Calculated properties

ordered Hf0.5Ti0.5N (P-6m2, No. 187) / DFT (PBEsol) / unit cell volume: 41.52 Å³ / number of atoms in the cell: 4